Calculations on Ni6RuGa (Fmmm) with DFT (r2SCAN) yield a 400–700 nm absorption cross section per volume of a sphere in water in the small-particle limit of 13 μm²/μm³ and a 700–1350 nm absorption cross section per volume of a sphere in water in the small-particle limit of 3.0 μm²/μm³.

With DFT (r2SCAN), we obtain for ScNi2Al4 (Pnma) a 400–700 nm absorption cross section per volume of a sphere in water in the small-particle limit of 15 μm²/μm³ and a 700–1350 nm absorption cross section per volume of a sphere in water in the small-particle limit of 6.3 μm²/μm³.

With DFT (r2SCAN), we obtain for YPdAl2 (Cmcm) a 400–700 nm absorption cross section per volume of a sphere in water in the small-particle limit of 19 μm²/μm³ and a 700–1350 nm absorption cross section per volume of a sphere in water in the small-particle limit of 5.2 μm²/μm³.

With r2SCAN+rVV10, we obtain for Y3Sb2Se (Immm) a 400–700 nm absorption cross section per volume of a sphere in water in the small-particle limit of 11 μm²/μm³ and a 700–1350 nm absorption cross section per volume of a sphere in water in the small-particle limit of 13 μm²/μm³.